With r2SCAN+rVV10, we obtain for FePd3Cu in Cmcm a net spin moment of 0.83 Bohr magnetons per atom.